Calculated properties

[PBE+U] Tl2FeF5 (C2/c): unit cell volume (32 atoms) = 600.6 Å³